Calculated properties

We ran HSE06+D3(BJ) on orthorhombic Ga₂S₂BrI (space group Pmm2, no. 25) and found that its lowest optical phonon at the zone centre (negative if imaginary) is 53.83 cm⁻¹. We ran LDA on hexagonal InAuZr(11-20) surface (space group P6₃mc, no. 186) (film 6.9 angstroms in thickness) (remark: doubtful: it includes the strain energy of another functional's geometry) and found that its surface energy is 1.84 J/m2. When monoclinic Bi₂ErNa₃Se₆ (space group C2/m, no. 12) is calculated with r²SCAN+rVV10, the nearest neighbours (Er–Se) is 2.85 Å, the nearest neighbours (Bi–Se) is 2.93 Å and the nearest neighbours (Na–Se) is 2.98 Å. When B2 cesium auride is calculated with r²SCAN + SOC, the undoped conductivity over relaxation time (900 K) is 0.0016 ×10¹⁸ per Ω m s. When cubic TiCu₃Se₄ (space group P-43m, no. 215) is calculated with r2SCAN, the bulk modulus is 32 GPa. We ran r²SCAN+rVV10 on orthorhombic Ca₆Br₅Cl₇ (space group Amm2, no. 38) and found that its distance to the next valence band is 0.02 eV. When HfFe (space group Pm-3m) is calculated with r2SCAN, the mean Bader basin volume (Hf) is 13.8 Å³ and the mean Bader basin volume (Fe) is 17.0 Å³. When Lu on Hf's site next to W on Hf's site in monoclinic HfO2 (space group P21/c) is calculated with r2SCAN, the transition level above valence band (+1/0) is 2.47 eV, the transition level above valence band (0/-1) is 3.04 eV and the transition level above valence band (-1/-2) is 4.55 eV. We ran r²SCAN+rVV10 shifted to the HSE06 gap on monoclinic AgLiRbBr₃ (space group P2₁/m, no. 11) and found that its onset of direct absorption at 1 per μm is 4.14 eV, its computed onset above band gap is 0.25 eV, its onset of direct absorption at 10 per μm is 5.27 eV, its direct absorption at 589 nm is 0.00 per μm and its efficiency of an ideal solar cell 0.5 μm thick by direct absorption is 0.0 %. When electrons in the conduction band of monoclinic Sn₃Se₂S₂ (space group C2/m, no. 12) is calculated with r²SCAN + SOC (remark: The undoped crystal's own electrons and holes change the coefficient by 10 μV/K or more up to 10¹⁸ per cm³ at 600 K and up to 10¹⁹ at 900 K, and the second set's often at heavier doping and lower temperature too. Those values hang on the gap, and on giving electrons and holes the same relaxation time. r2SCAN usually makes a gap too narrow. HSE06 gives these bands a gap of 0.94 eV), the Seebeck coefficient at 600 K (doping 1e+18 per cm³) is -485 μV/K, the Seebeck coefficient at 600 K (doping 1e+19 per cm³) is -308 μV/K, the Seebeck coefficient at 600 K (doping 1e+20 per cm³) is -130 μV/K and the Seebeck coefficient at 600 K (doping 1e+21 per cm³) is -72 μV/K. When hexagonal Bi₃InZr₅ (space group P6₃/mcm, no. 193) is calculated with r2SCAN, the unscreened plasma energy of free electrons is 2.23 eV, the least unscreened plasma energy over polarisations is 2.16 eV, the lowest plasmon is 16.37 eV, the plasmonic quality −ε1/ε2 at 633 nm is 0.09, the sunlight absorbed by an opaque piece is 44 % and the daylight through a 10 nm film is 27 %. When rhombohedral Ta₂Ti₂HfN₅ (space group R-3m, no. 166) is calculated with BEEF-vdW (remark: doubtful), the density of states within about 0.2 eV of the Fermi level is 0.391 states/eV per atom. We ran PBEsol on trigonal LaRbSe₂ (space group P-3m1, no. 164) and found that its lowest optical phonon at the zone centre (negative if imaginary) is 50.10 cm⁻¹, its mean electronic relative permittivity is 5.296, its mean lattice thermal conductivity at 300 K is 1.920 W/(m K), its lattice thermal conductivity across the c axis at 300 K is 2.315 W/(m K), its lattice thermal conductivity along the c axis at 300 K is 1.132 W/(m K) and its mean lattice thermal conductivity at 300 K with a single isotope of each element is 1.933 W/(m K). When orthorhombic Zn₃Ba₂Ge₅ (space group Ibam, no. 72) is calculated with r2SCAN, the unscreened plasma energy of free electrons is 4.10 eV, the least unscreened plasma energy over polarisations is 1.81 eV, the lowest plasmon is 12.31 eV, the sunlight absorbed by an opaque piece is 41 %, the daylight through a 10 nm film is 23 % and the width of hyperbolic range is 0.00 eV. We ran r²SCAN+rVV10 with HSE06 band edges on Pm-3m ZrRu(100) on F-43m ZnTe(110) (remark: this method failed a lab check: a barrier's change between two metals on one substrate) and found that its electron barrier is 1.52 eV and its hole barrier is 0.519 eV. We ran r²SCAN+rVV10 shifted to the HSE06 gap on monoclinic TbNd₂Na₃Se₆ (space group C2/m, no. 12) and found that its refractive index at long wavelengths is 2.39, its electronic permittivity is 5.71, its refractive index at 589 nm is 2.56, its birefringence at long wavelengths is 0.138, its birefringence at 589 nm is 0.187 and its onset of direct absorption at 1 per μm is 3.35 eV. We ran HSE06 on monoclinic PuBaLiO₃ (space group P2₁/m, no. 11) and found that its computed band gap is 1.65 eV. We ran r2SCAN on cubic GaNiTa(110) surface (space group F-43m, no. 216) (nonmagnetic calculation) and found that its surface energy is 2.79 J/m2. We ran r2SCAN on orthorhombic cobalt digermanide (space group Pnnm, no. 58) and found that its interband ε2 (0.5 eV) is 11, its interband ε2 (0.75 eV) is 10, its interband ε2 (1 eV) is 13, its interband ε2 (1.25 eV) is 18, its interband ε2 (1.5 eV) is 22 and its interband ε2 (2 eV) is 19. When CsCl-type OsTi(211) surface is calculated with r2SCAN, the surface energy is 3.40 J/m2. When orthorhombic CrV₁₄Ti (space group Cmmm, no. 65) is calculated with r2SCAN, the states at the Fermi level is 1.38 per eV per atom. We ran PBEsol+U on CaPtGeO6 (space group P-31c) (remark: without LO-TO splitting) and found that its highest zone-center phonon is 663 cm-1. We ran r²SCAN+rVV10 on Ba2MgSe3 (space group Pnma) and found that its energy above hull is 0.0 meV/atom, its cohesive energy is 4.49 eV/atom and its density is 4.85 g/cm³. We ran WC on monoclinic Mg₂Ti₅ (space group C2/m, no. 12) (under uniaxial strain of +0.75% in the [010] direction) and found that its density of states within about 0.2 eV of the Fermi level is 1.347 states/eV per atom. When monoclinic SnSc₂Se₂S₂ (space group Cm, no. 8) is calculated with HSE06, the volume is 25.0 Å³/atom. We ran r²SCAN+U on triclinic SrCr₂P₄O₁₄ (space group P-1, no. 2) and found that its elastic constant (C45) is -17.8 GPa, its elastic constant (C46) is -7.1 GPa and its elastic constant (C56) is 10.5 GPa. We ran PBEsol on tetragonal MoTaSi₂As₂ (space group P4mm, no. 99) and found that its formation energy is -0.47 eV/atom. We ran r²SCAN+rVV10 on cubic Cu₃TaS₄(100) on a cubic Ge(100) substrate, lattice match 2 and found that its shortest distance across is 2.41 Å. When cubic cerium hexaboride (space group Pm-3m, no. 221) is calculated with rVV10, the formation energy is -0.51 eV/atom. Experimentally, CeB6 (Pm-3m) has a formation enthalpy of -351.46 kJ/mol (298 K). We ran r2SCAN on MoNiRu2 (space group P4/mmm) and found that its states at the Fermi level per eV per atom of its element (Mo 4d) is 0.45, its states at the Fermi level per eV per atom of its element (Ni 3d) is 0.38 and its states at the Fermi level per eV per atom of its element (Ru 4d) is 0.62. When recoil-free γ-ray resonance absorption by tin-119 in orthorhombic SnAg₄Se₄ (space group Cmcm, no. 63) is calculated with r²SCAN+rVV10, the isomer shift against CaSnO3 or SnO2 (Sn) is 1.77 mm/s, the quadrupole splitting (Sn) is -0.18 mm/s, the field gradient Vzz (Sn) is 1.96 ×10²¹ V/m² and the field gradient's asymmetry (Sn) is 0.73. We ran PBEsol on orthorhombic Pb₅Ge₂Sn₃ (space group Imm2, no. 44) (under biaxial strain of +1% in the (010) plane) and found that its volume is 35.7 Å³/atom.